r2SCAN+rVV10 predicts that K2GaI3 (Immm) has an electric field gradient V_zz at K of 0.22 ×10²¹ V/m², a η of the EFG at K of 0.84, a magnitude of e²qQ/h at the K site of 0.325 MHz, a maximum potassium nuclear quadrupole resonance (NQR) frequency of 0.180 MHz, an electric field gradient V_zz at Ga of 0.48 ×10²¹ V/m² and a η of the EFG at Ga of 0.79.
r2SCAN+rVV10 gives SnMnRb2Te4 (Fddd) a NN Sn–Te separation of 2.75 Å, a NN Mn–Te separation of 2.77 Å and a NN Rb–Te separation of 3.81 Å.
DFT-r2SCAN predicts that Rh2FeSn (Fm-3m) has a Bader volume averaged over Rh sites of 17.1 Å^3, a Bader volume averaged over Fe sites of 10.9 Å^3 and a Bader volume averaged over Sn sites of 15.0 Å^3.
DFT-r2SCAN gives Ga3Zn3Sc2 (Pmmm) a worst-axis resistivity scaling figure of merit ρ_0 × λ of 13.5 ×10⁻¹⁶ Ω m².
r2SCAN with the coupling to phonons gives Nb3B2 (P4/mbm) an electronic heat capacity coefficient calculated with r2SCAN, after any correction for spin-orbit interaction of 3.86 mJ/(mol K²).
DFT-HSE06 gives ordered CoPTe0.625Se0.375 (P1) (biaxially strained by -3% in the (001) plane, cell otherwise fixed) a m_e* of 1.08 mₑ.
OFR2 predicts that CoFe2 (I4/mmm) has an average DOS within approximately ±0.2 eV of the Fermi level of 0.482 states/eV per atom, an average band velocity magnitude at E_F of 4.705 10⁵ m/s, a spin polarisation near the Fermi level of -40.66 % and a max. atomic spin moment m_s of 2.686 μ_B.
DFT-r2SCAN predicts that CuPt2Nb (P4/mmm) has an average partial charge on niobium by Bader partitioning of 1.29 e, an average partial charge on platinum by Bader partitioning of -0.80 e and an average partial charge on copper by Bader partitioning of 0.31 e.
DFT-r2SCAN predicts that Sc2InN (R-3m) has an E_f of -1.33 eV atom⁻¹.
AMSET without the carriers' screening of phonons (r2SCAN's bands fitted to HSE06's, with spin-orbit coupling) predicts that chalcopyrite ZnSiAs2 has a relative contribution of polar optical phonons to electron scattering in the pure crystal at 600 K of 90 %, an AMSET peak σS² along the most favourable axis divided by σS² along the least favourable axis at equal n-type doping and 600 K of 1.2, a maximum n-type power factor along the best axis at 600 K (AMSET) of 75.4 μW/(cm K²), a σ (AMSET, n_e = 10¹⁹ cm⁻³, T = 600 K) of 190 S/cm and a μ_e (n = 10¹⁹ cm⁻³, 600 K, AMSET) of 119 cm²/(V s).
DFT-r2SCAN gives Sn7Ag2Ca6 (C2/m) a compression modulus of 46 GPa.
r2SCAN+U predicts that PdCuO3 (P-1) has a V/N of 10.5 Å³ per atom.
DFT-r2SCAN predicts that Zn8Au3La3 (C2/m) has an electron occupation of the 3d subshell per zinc atom of 10 and a centroid of the occupied Zn 3d PDOS (E_F = 0) of -7.48 eV.
DFT-r2SCAN predicts that Rb2TlCl5 (I4mm) has a V/N of 34.3 Å³ per atom.
BLYP predicts that Pd2AgY3Si2Ge (Amm2) (uniaxial strain ∥ [100]: +2%) has an average DOS within approximately ±0.2 eV of the Fermi level of 0.588 states/eV per atom.
r2SCAN shifted to the HSE06 gap predicts that ordered Ba0.5Sr0.5CuSeF (P4mm) has an ordinary-ray index of refraction at a wavelength of 589 nm of 2.54 and a refractive index n in the crystallographic c direction at λ = 589 nm of 2.32.
DFT-r2SCAN predicts that a neutral Ti-on-Zr antisite in a sheet of ordered Zr0.5Ti0.5I2 (supercell of 36 atoms) (remark: doubtful: the cells may be in different spin or electronic states, so their differences needn't come from the stated change) has a calculated widest gap in the density of states around E_F of 0.302 eV.
r2SCAN+U predicts that SrCaCuP2O8 (Cm) has an E_f of -2.76 eV atom⁻¹.
DFT-PBEsol predicts that ordered In0.6Ga0.4As0.8Sb0.2 (R3m) (remark: doubtful) has a lattice thermal conductivity in the c direction at 300 K of 4.286 W m-1 K-1.
DFT-r2SCAN gives PtIr3Rh3 (R-3) a bare Drude plasma energy of 6.40 eV, a lowest of the three principal unscreened plasma energies of 6.31 eV, a localized surface plasmon resonance quality factor −ε_1/ε_2 at 633 nm of 0.92, a solar absorptivity of the opaque material of 18 %, a daylight transmission at 10 nm thickness of 10 % and a width of the energy range where the principal components of Re ε differ in sign of 0.00 eV.
r2SCAN+rVV10 predicts that a (010)-oriented ordered Cd0.5Zn0.5Te0.5Se0.5 surface (Cc) (outermost layer ZnSe, subsurface CdTe, from the bulk band edges) has a surface ionization potential (IP) of 5.64 eV.
DFT-HSE06 gives CaK2As2O7 (P2_1/c) a calculated band gap of 5.76 eV.
DFT (LDA) gives BaLiOH (P4/nmm) a m_h* (harmonic average over directions) of 0.885 mₑ, a Voigt–Reuss–Hill shear modulus of 38.94 GPa, a Young's modulus E in the Hill approximation of 97.01 GPa, a C11 of 114.4 GPa and a C12 of 62.02 GPa.
HSE06 + SOC predicts that HgCu2GeSeS3 (Cm) has an undoped thermopower at 600 K with ∇T along the direction of best electrical conduction of -414 μV/K, an undoped thermopower at 900 K with ∇T along the direction of best electrical conduction of -300 μV/K, a zero-doping Seebeck coefficient at 600 K in the second most conductive principal direction of -478 μV/K, a zero-doping Seebeck coefficient at 900 K in the second most conductive principal direction of -309 μV/K, a Seebeck coefficient α without doping (third most conductive axis, T = 600 K) of -607 μV/K and a Seebeck coefficient α without doping (third most conductive axis, T = 900 K) of -379 μV/K.